First-principles data

[PBEsol] hexagonal HfPdNiAl in P63mc, no. 186: unit-cell volume = 122.7 Å³, number of formula units Z = 2
[PBEsol] hexagonal Hf3Cu4Ge2 in P-62m, no. 189: unit-cell volume (Z = 1) = 136.1 Å³
[r2SCAN] Cu2HgSnS2Se2 in P1: conventional cell volume = 367.3 Å³, number of formula units Z = 2
[HSE06+D3] orthorhombic C4H6N2S2Sn in Pmmn, no. 59: volume of the unit cell (Z = 2) = 425.2 Å³
[r2SCAN] orthorhombic Y7In3N2 in Cmmm, no. 65: cell volume = 557.0 Å³, number of formula units Z = 2
[r2SCANh] SrScAgS3 in Cmcm: cell volume (Z = 4) = 514.8 Å³, volume per atom = 21.45 Å³
[r2SCAN+D3(BJ)] trigonal NbSnPtS6 in P3m1, no. 156: conventional cell volume = 184.0 Å³, number of formula units Z = 1
[r2SCAN+rVV10] monoclinic Mo3VSe4Te4 in Pm, no. 6: cell volume V (Z = 1) = 279.6 Å³
[r2SCAN] Pr2Ti3O9 in Pnma: unit cell volume (Z = 4) = 692.7 Å³
[r2SCAN+U] triclinic V2F9 in P1, no. 1: volume of the conventional unit cell = 141.6 Å³, number of atoms in the cell = 11
[r2SCAN] rhombohedral Sc2OsB in R-3m, no. 166: volume of the conventional unit cell (hexagonal axes) = 188.2 Å³, number of atoms in the cell = 12, volume per atom = 15.68 Å³
[r2SCAN] Ni3Pd2Ga10 in R-3m: unit cell volume (hexagonal axes, Z = 3) = 710.5 Å³